Simulation summary

Sr<sub>2</sub>YBiO<sub>2</sub>Te<sub>3</sub> (space group Cm)
functional: r²SCAN
V/N: 28.1 Å^3/atom

Ge<sub>2</sub>PoO<sub>6</sub> (space group P-31m)
functional: HSE06
calculated band gap: 4.00 eV